Calculated properties

* half-Heusler BiCuMg(111) slab, top layer half a plane of Mg, then Cu: DFT-r2SCAN E_vac − EF 3.19 eV
* Al2HoNi(100) slab (Cmcm, orthorhombic), top layer Al2HoNi, then Al2HoNi: DFT-r2SCAN E_vac − EF 4.21 eV
* Hf2NSn MAX phase(10-12) slab (P6_3/mmc, hexagonal): DFT-r2SCAN E_vac − EF 3.86 eV
* nickeline (nickel arsenide) (P6_3/mmc, hexagonal), (11-24) surface plane, spin-unpolarized: DFT-r2SCAN E_vac − EF 4.92 eV